{"formula": "monoclinic VHf2S2Se4", "sg": "#8", "case": "+2% biaxial strain parallel to (001)", "xc": "r2SCAN+D3(BJ)", "longest distance from Se to its first shell of neighbours [Å]": 2.763, "strain normal to the (001) plane [%]": -1.191}